Simulation summary

With r2SCAN, we obtain for orthorhombic ScMn$_2$ intermetallic (Cmcm) a total magnetic moment of 0.1 μB/formula unit.